Calculated properties

Calculations on Sr2AgIn5 (space group Cmcm) with r²SCAN yield a states at the Fermi level per eV per atom of its element (Sr 4d) of 0.43, a states at the Fermi level per eV per atom of its element (Ag 4d) of 0.029, a states at the Fermi level per eV per atom of its element (In 5s) of 0.054 and a states at the Fermi level per eV per atom of its element (In 5p) of 0.31.

Calculations on La_Ca in antiperovskite Ca3SnO (space group Pm-3m) (in the growth environment that most promotes this defect) with r²SCAN with HSE06 band edges yield a formation energy with Fermi level at valence band top (charge +1) of 0.03 eV and a formation energy with Fermi level at valence band top (charge 0) of 0.40 eV.

With rMS-RPBEl, we obtain for BaFe4InO7 (space group F-43m) (remark: not the ground state) a net moment of 1.3 μB/atom.

Calculations on SrPdSnSi2 (space group I4mm) with r²SCAN yield a states at the Fermi level per eV per atom of its element (Sr 4d) of 0.18, a states at the Fermi level per eV per atom of its element (Pd 4d) of 0.19, a states at the Fermi level per eV per atom of its element (Sn 5s) of 0.033, a states at the Fermi level per eV per atom of its element (Sn 5p) of 0.32 and a states at the Fermi level per eV per atom of its element (Si 3p) of 0.34.

Calculations on CaRhPtGe2 (space group I-4m2) with r²SCAN yield a mean Bader basin volume (Ca) of 13.4 Å³, a mean Bader basin volume (Rh) of 19.2 Å³, a mean Bader basin volume (Pt) of 22.3 Å³ and a mean Bader basin volume (Ge) of 17.8 Å³.

Calculations on C14H10FNOS (space group P-1) with HSE yield a calculated band gap of 3.3 eV.

Calculations on Ag2InBSe4 (space group I-4) with HSE yield an energy of formation of -0.3 eV/atom.

With MS0, we obtain for KInAs (space group C2/m) (remark: doubtful: it includes the strain energy of another functional's geometry) an energy of formation of -0.5 eV/atom.

With r²SCAN, we obtain for YRhSi2 (space group R-3m) an energy of formation of -0.9 eV/atom.

With r²SCAN, we obtain for NaBaB9O15 (space group R3c) an electrons per atom (filled shells, Ba 5p) of 6.0, a band centre from the valence band top (filled shells, Ba 5p) of -10.00 eV, an electrons per atom (filled shells, B 2p) of 1.1, a band centre from the valence band top (filled shells, B 2p) of -4.74 eV, an electrons per atom (filled shells, O 2p) of 4.9 and a band centre from the valence band top (filled shells, O 2p) of -2.85 eV.

Calculations on N_O in LiBO2 (space group I-42d) (in the growth environment that most promotes this defect) with r²SCAN with HSE06 band edges yield a formation energy with Fermi level in mid gap of 1.55 eV.

Calculations on ZnNbF6 (space group C2/m) with HSE yield a sizes of the largest moments within atomic spheres (Nb) of 0.50 μB.

With r²SCAN, we obtain for the Fe2MnGa(110) surface (space group Fm-3m) a work function of 4.5 eV.

With r²SCAN, we obtain for Sc3Zn (space group P6_3/mmc) a plasma frequency of 2.05 eV, a rms Fermi velocity of 2.15 ×10⁵ m/s, a resistivity times mean free path of 26.6 ×10⁻¹⁶ Ω m², a lowest plasma frequency of 1.77 eV, a highest plasma frequency of 2.52 eV and a resistivity times mean free path along best axis of 16.2 ×10⁻¹⁶ Ω m².

Calculations on Gd2BiO2 (space group I4/mmm) with PBEsol+SOC yield a net moment of 2.8 μB/atom.

With HSE, we obtain for wolframite-type ScTaO4 (space group P2/c) a calculated band gap of 5.8 eV.